| Crystal | Symmetry | Theory | Result |
|---|---|---|---|
| Lu3Ru2Hg | P4/mmm | r2SCAN | interband ε2 (3 eV) 8.7; interband ε2 (5 eV) 11 |
| NiPdCuAl | F-43m | r2SCAN | interband ε2 (3 eV) 7.9; interband ε2 (5 eV) 5.4 |
| Ba2BiHfO6 | I4/m | r2SCAN | interband ε2 (0.5 eV) 0.00; interband ε2 (0.75 eV) 0.00; interband ε2 (1 eV) 0.00; interband ε2 (1.25 eV) 0.00; interband ε2 (1.5 eV) 0.00; interband ε2 (2 eV) 0.91 |
| NbAuB | Cmcm | r2SCAN | interband ε2 (3 eV) 16; interband ε2 (5 eV) 8.9 |
| Y6CuAl5 | Cmmm | r2SCAN | interband ε2 (0.5 eV) 21; interband ε2 (0.75 eV) 9.8; interband ε2 (1 eV) 14; interband ε2 (1.25 eV) 23; interband ε2 (1.5 eV) 33; interband ε2 (2 eV) 27 |
| LaAgSi | Immm | r2SCAN | interband ε2 (0.5 eV) 43; interband ε2 (0.75 eV) 30; interband ε2 (1 eV) 24; interband ε2 (1.25 eV) 25; interband ε2 (1.5 eV) 21; interband ε2 (2 eV) 15 |
| Ba2Pt6ZnGe | C2/m | r2SCAN | interband ε2 (0.5 eV) 40; interband ε2 (0.75 eV) 33; interband ε2 (1 eV) 21; interband ε2 (1.25 eV) 19; interband ε2 (1.5 eV) 20; interband ε2 (2 eV) 21 |
| YMgPt2Ga2 | P-3m1 | r2SCAN | interband ε2 (3 eV) 9.7; interband ε2 (5 eV) 6.9 |
| Sr2ScPt3Ge4 | P-4m2 | r2SCAN | interband ε2 (0.5 eV) 58; interband ε2 (0.75 eV) 38; interband ε2 (1 eV) 26; interband ε2 (1.25 eV) 18; interband ε2 (1.5 eV) 15; interband ε2 (2 eV) 15 |
| Mg2PtGe | P21/m | r2SCAN | interband ε2 (3 eV) 14; interband ε2 (5 eV) 6.2 |
| Ag3Zn2Ga2 | C2/m | r2SCAN | interband ε2 (0.5 eV) 94; interband ε2 (0.75 eV) 70; interband ε2 (1 eV) 42; interband ε2 (1.25 eV) 30; interband ε2 (1.5 eV) 27; interband ε2 (2 eV) 19 |
| ScZr2Zn6 | P6/mmm | r2SCAN | interband ε2 (3 eV) 9.1; interband ε2 (5 eV) 9.0 |